DFT results

With r²SCAN, Reuss's bound at 300 K, we obtain for LiAgO [I4/mmm] a bulk modulus in the Reuss approximation at T = 300 K from the r2SCAN meta-GGA of 65.9 GPa.